First-principles data

## CaSc2S4 (Pnma), Li on Ca's site
HSE06 results
remark: further charges may be stable
transition level above valence band (0/-1): 0.03 eV
transition level below conduction band (0/-1): 2.24 eV

## In<sub>3</sub>AgP<sub>2</sub>Se<sub>2</sub> (P-4m2, tetragonal), selenium monovacancy (V<sub>Se</sub>)
r2SCAN+rVV10 with HSE06 band edges results
remark: further charges may be stable
transition level above valence band (+2/0): 0.15 eV
transition level below conduction band (+2/0): 0.79 eV

## Rh<sub>3</sub>Pa<sub>3</sub>Sb<sub>4</sub> (I-43d, cubic), oxygen substituting for antimony (O<sub>Sb</sub>)
HSE06 results
transition level above valence band (-1/-2): 0.43 eV
transition level below conduction band (-1/-2): 0.48 eV
transition level above valence band (-2/-3): 0.73 eV
transition level below conduction band (-2/-3): 0.18 eV

## Ca<sub>3</sub>SeS<sub>2</sub> (P-3m1, trigonal), selenium self-interstitial (Se<sub>i</sub>)
DD-RSH-CAM results
transition level above valence band (+2/+1): 0.67 eV
transition level below conduction band (+2/+1): 3.17 eV
transition level above valence band (+1/0): 0.75 eV
transition level below conduction band (+1/0): 3.09 eV

## AlN (aluminium nitride) (P4<sub>2</sub>/mnm, tetragonal), nitrogen monovacancy (V<sub>N</sub>)
HSE06 results
transition level above valence band (+3/+2): 0.51 eV
transition level below conduction band (+3/+2): 4.69 eV
transition level above valence band (+2/+1): 0.76 eV
transition level below conduction band (+2/+1): 4.45 eV
transition level above valence band (+1/0): 4.07 eV
transition level below conduction band (+1/0): 1.13 eV

## chalcopyrite magnesium germanium diphosphide, phosphorus antisite on the germanium site (P<sub>Ge</sub>)
r2SCAN with HSE06 band edges results
transition level above valence band (+1/0): 1.75 eV
transition level below conduction band (+1/0): 0.35 eV
transition level above valence band (0/-1): 1.91 eV
transition level below conduction band (0/-1): 0.20 eV

## PtN<sub>2</sub>S<sub>2</sub> (C2/m, monoclinic), sulfur monovacancy (V<sub>S</sub>)
DD-RSH-CAM results
transition level above valence band (+2/+1): 0.19 eV
transition level below conduction band (+2/+1): 2.90 eV
transition level above valence band (+1/0): 1.01 eV
transition level below conduction band (+1/0): 2.08 eV
transition level above valence band (0/-1): 1.88 eV
transition level below conduction band (0/-1): 1.21 eV

## Y2OS2 (P21/c), interstitial H
DD-RSH-CAM results
transition level above valence band (+1/-1): 2.30 eV
transition level below conduction band (+1/-1): 1.74 eV

## ZrMg<sub>4</sub>N<sub>4</sub> (P-1, triclinic), aluminum substituting for zirconium (Al<sub>Zr</sub>)
HSE06 results
transition level above valence band (0/-1): 0.68 eV
transition level below conduction band (0/-1): 1.73 eV

## andalusite (Al<sub>2</sub>SiO<sub>5</sub>), aluminum self-interstitial (Al<sub>i</sub>)
r2SCAN with HSE06 band edges results
remark: further charges may be stable
transition level above valence band (+3/+2): 2.28 eV
transition level below conduction band (+3/+2): 4.54 eV
transition level above valence band (+2/+1): 3.58 eV
transition level below conduction band (+2/+1): 3.25 eV

## alpha-tin(II) oxide, potassium–gallium defect pair (K<sub>Sn</sub>–Ga<sub>Sn</sub>)
r2SCAN results
transition level above valence band (0/-2): 0.21 eV

## diamond (carbon), phosphorus–germanium defect pair (P<sub>C</sub>–Ge<sub>C</sub>)
HSE06 results
transition level above valence band (+1/0): 4.49 eV
transition level below conduction band (+1/0): 0.81 eV

## ordered Cd<sub>0.5</sub>Zn<sub>0.5</sub>Te (R3m, rhombohedral), tellurium monovacancy (V<sub>Te</sub>), site 3a: 0 0 0.62
r2SCAN+rVV10 with HSE06 band edges results
transition level above valence band (+2/0): 0.32 eV
transition level below conduction band (+2/0): 1.37 eV
transition level above valence band (0/-2): 1.53 eV
transition level below conduction band (0/-2): 0.16 eV

## α-quartz germanium(IV) oxide (P3<sub>1</sub>21, trigonal), hydrogen–yttrium defect pair (H<sub>i</sub>–Y<sub>Ge</sub>)
PBE0 results
remark: the host may rearrange around Y_Ge–H_i(+2)
transition level above valence band (+2/+1): 1.14 eV

## amorphous La–O (40 at.% La and 60 at.% O), titanium at an interstitial site (Ti<sub>i</sub>), site-to-site average
r2SCAN results
remark: the same calculation in HSE06 failed its lab check; a learned potential made the glass
transition level above valence band (+4/+3): 2.67 eV
transition level above valence band (+3/+2): 3.00 eV
transition level above valence band (+2/+1): 3.23 eV
transition level above valence band (+1/0): 3.29 eV
transition level above valence band (+4/+2): 2.83 eV
transition level above valence band (+3/+1): 3.12 eV

## In<sub>2</sub>Sr<sub>3</sub>P<sub>4</sub> (Pnnm, orthorhombic), strontium antisite on the indium site (Sr<sub>In</sub>)
r2SCAN+rVV10 with HSE06 band edges results
transition level above valence band (0/-1): 0.02 eV
transition level below conduction band (0/-1): 1.31 eV

## amorphous W–O (25 at.% W and 75 at.% O), tantalum substituting for tungsten (Ta<sub>W</sub>), site-to-site average
r2SCAN results
remark: the same calculation in HSE06 failed its lab check; a learned potential made the glass
transition level above valence band (0/-1): 0.41 eV
transition level above valence band (-1/-2): 2.70 eV
transition level above valence band (-2/-3): 2.95 eV

## Ga<sub>2</sub>Ba<sub>4</sub>O<sub>7</sub> (P2<sub>1</sub>/c, monoclinic), oxygen monovacancy (V<sub>O</sub>), 4e (0.01, 0.66, 0.18)
DD-RSH-CAM results
remark: further charges may be stable
transition level above valence band (+2/0): 4.36 eV
transition level below conduction band (+2/0): 2.20 eV

## MoPr<sub>2</sub>B<sub>2</sub>O<sub>9</sub> (P-1, triclinic), silicon substituting for boron (Si<sub>B</sub>), Wyckoff position 2i (0.24, 0.75, 0.84)
HSE06 results
remark: 4f levels left out
transition level above valence band (+1/0): 3.33 eV
transition level below conduction band (+1/0): 1.40 eV

## WYN<sub>3</sub> (C2/c, monoclinic), tungsten antisite on the nitrogen site (W<sub>N</sub>), Wyckoff site 8f, x = 0.13, y = 0.24, z = 0.15
HSE06 results
remark: further charges may be stable
transition level above valence band (+2/+1): 1.90 eV
transition level below conduction band (+2/+1): 1.47 eV
transition level above valence band (+1/-1): 2.93 eV
transition level below conduction band (+1/-1): 0.45 eV
transition level above valence band (-1/-2): 3.16 eV
transition level below conduction band (-1/-2): 0.21 eV

## Mg3TeSe2 (Cc), Sm on Mg's site, site 4a at 0.03 0.24 0.5
r2SCAN+rVV10 with HSE06 band edges results
remark: further charges may be stable; 4f levels left out
transition level above valence band (+1/0): 2.66 eV
transition level below conduction band (+1/0): 0.59 eV

## BaTi2O5 (Pnma), interstitial Ti
HSE06 results
transition level above valence band (+4/+3): 3.32 eV
transition level below conduction band (+4/+3): 1.21 eV

## BaZn<sub>2</sub>As<sub>2</sub>O<sub>8</sub> (P2<sub>1</sub>/c, monoclinic), silicon substituting for arsenic (Si<sub>As</sub>), 4e (0.06, 0.09, 0.74)
r2SCAN with HSE06 band edges results
remark: further charges may be stable
transition level above valence band (0/-1): 2.08 eV
transition level below conduction band (0/-1): 3.12 eV

## cubic Sc2O3 (Ia-3), N on O's site next to a vacancy of O
r2SCAN results
transition level above valence band (+4/+2): 0.66 eV
transition level above valence band (+2/+1): 0.90 eV
transition level above valence band (+1/0): 3.09 eV
transition level above valence band (0/-1): 3.81 eV